Simulation summary

Formula; Space group; Case; Functional; Remark; Result; experiment
CrPdV; P4/nmm, tetragonal; -; r²SCAN; -; "energy above hull (E_hull) 66 meV/atom; atomisation energy per atom 4.19 eV per atom; total density of states (TDOS) at E_F 0.50 per eV per atom; γ_bare 3.57 mJ/(mol K²); crystallographic density D_x 8.33 g cm⁻³"; -
Ba3Zn2; P4/mmm, tetragonal; -; r²SCAN; -; "energy above hull (E_hull) 36 meV/atom; atomisation energy per atom 1.94 eV per atom; total density of states (TDOS) at E_F 0.84 per eV per atom; γ_bare 9.90 mJ/(mol K²); crystallographic density D_x 4.52 g cm⁻³"; -
Al3IrTi2; Cmmm, orthorhombic; -; PBEsol+DMFT; -; γ_el 12.066 mJ/(mol K²); -
NiAl in which bismuth replaces 1 of 10 aluminum atoms; -; -; r²SCAN; it fails the test of stability; "relative volume change upon formation from the pure elements -13.27 %; energy of formation ΔE_f -0.4954 eV/atom; energy relative to the lowest-energy decomposition products 0.1237 eV/atom"; -
Y2Pd3Au2; C2/m; -; r²SCAN; -; "energy above hull (E_hull) 55 meV/atom; atomisation energy per atom 4.77 eV per atom; total density of states (TDOS) at E_F 0.34 per eV per atom; γ_bare 5.60 mJ/(mol K²); crystallographic density D_x 11.26 g cm⁻³; SOC-corrected formation energy -0.862 eV per atom"; -
AlMn2O6; P-31m, trigonal; -; r2SCAN+U; -; "energy above hull (E_hull) 111 meV/atom; total density of states (TDOS) at E_F 0.67 per eV per atom; γ_bare 14.31 mJ/(mol K²); crystallographic density D_x 4.75 g cm⁻³"; -
MnNiAl2; I4/mmm; -; r2SCAN, quasi-harmonic to first order, at constant pressure, with the electrons' part, if any; -; r2SCAN-calculated heat capacity Cp at 300 K 93.2 J/(mol K); -
SSeSn2; R-3m, rhombohedral; -; r2SCAN+rVV10; -; "energy above hull (E_hull) 72 meV/atom; atomisation energy per atom 3.61 eV per atom; total density of states (TDOS) at E_F 0.016 per eV per atom; γ_bare 0.16 mJ/(mol K²); crystallographic density D_x 5.68 g cm⁻³; SOC-corrected formation energy -0.417 eV per atom"; -
B6Hf2V; P6/mmm, hexagonal; -; PBEsol+DMFT; -; γ_el 11.907 mJ/(mol K²); -
Hf2Ni2Pd2Sb4Ti; Pm, monoclinic; at 8 GPa; PBEsol+DMFT; -; γ_el 7.63 mJ/(mol K²); -
melilite-type Eu2MgO7Si2; -; -; r²SCAN; -; "C_V at 50 K 46 J/(mol K); C_V at 100 K 98 J/(mol K); C_V at 200 K 168 J/(mol K); C_V at 298 K 211 J/(mol K); C_V at 600 K 266 J/(mol K); C_V at 1000 K 287 J/(mol K)"; -
Fe4Pd5Pt2; C2/m; -; r²SCAN; -; "energy above hull (E_hull) 34 meV/atom; atomisation energy per atom 4.78 eV per atom; total density of states (TDOS) at E_F 0.59 per eV per atom; γ_bare 15.4 mJ/(mol K²); crystallographic density D_x 12.16 g cm⁻³; SOC-corrected formation energy -0.185 eV per atom"; -
clinopyroxene ZnSiO3; C2/c; -; r²SCAN; -; "bulk modulus K_0 in the static approximation 69 GPa; heat capacity C_p at 300 K 85.0 J/(mol K); specific heat capacity at 300 K 0.603 kJ/(kg K)"; bulk modulus 75 GPa (clinopyroxene HT-C2/c), heat capacity 84.8 J/(mol K) (monoclinic, 298 K)
ScSi; Pnma, orthorhombic; -; r²SCAN; -; "lowest zone-centre optic mode frequency (negative when imaginary) 149.6 1/cm; average linear CTE at 300 K 9.079 ppm/K; Grüneisen constant γ at 300 K 1.428; heat capacity at constant pressure (300 K) 44.90 J/(mol K); entropy (298.15 K) 46.06 J/(mol K)"; ScSi (Cmcm): linear thermal expansion coefficient 9.4 10⁻⁶/K (293 to 853 K)
BiRuSe; P21/c; -; r2SCAN+rVV10, quasi-harmonic to first order, at constant pressure, with the electrons' part, if any; -; r2SCAN-calculated heat capacity Cp at 300 K 71.1 J/(mol K); -
Co5Cu; Pm, monoclinic; -; PBEsol+DMFT; -; γ_el 110.58 mJ/(mol K²); -
Ba3Al2N4; C2/c; -; r²SCAN; -; "C_V at 50 K 49.5 J/(mol K); C_V at 100 K 90.0 J/(mol K); C_V at 200 K 148.5 J/(mol K); C_V at 298 K 180.0 J/(mol K); C_V at 600 K 210.6 J/(mol K); C_V at 1000 K 219.6 J/(mol K)"; -
AsCdMn2N; Cmcm, orthorhombic; -; PBEsol+DMFT; -; γ_el 68.85 mJ/(mol K²); -
Mg7Ti; Fm-3m; -; r²SCAN; -; "energy above hull (E_hull) 76 meV/atom; atomisation energy per atom 2.01 eV per atom; total density of states (TDOS) at E_F 0.50 per eV per atom; γ_bare 9.36 mJ/(mol K²); crystallographic density D_x 2.08 g cm⁻³"; -
CuNi; Pm-3m, cubic; -; PBEsol+DMFT; -; γ_el 16.928 mJ/(mol K²); -
BaPtSi; P2_13, cubic; -; r²SCAN; -; "vibrational entropy at 50 K 17.7 J/(mol K); vibrational entropy at 100 K 45.9 J/(mol K); vibrational entropy at 200 K 86.1 J/(mol K); vibrational entropy at 298 K 113.1 J/(mol K); vibrational entropy at 600 K 163.5 J/(mol K); vibrational entropy at 1000 K 201.3 J/(mol K)"; -
Mo2O3; R-3c; +1.5% uniaxial strain along [11-20]; PBEsol+DMFT; -; γ_el 1.175 mJ/(mol K²); -
HfPt5Zn4; P4/mmm; -; r²SCAN; -; "energy above hull (E_hull) 77 meV/atom; atomisation energy per atom 4.76 eV per atom; total density of states (TDOS) at E_F 0.39 per eV per atom; γ_bare 9.1 mJ/(mol K²); crystallographic density D_x 15.76 g cm⁻³; SOC-corrected formation energy -0.669 eV per atom"; -
Ge2TeSe; Pm; -; r2SCAN+rVV10; -; "energy above hull (E_hull) 58 meV/atom; atomisation energy per atom 3.43 eV per atom; total density of states (TDOS) at E_F 0.003 per eV per atom; γ_bare 0.028 mJ/(mol K²); crystallographic density D_x 5.73 g cm⁻³; SOC-corrected formation energy -0.093 eV per atom"; -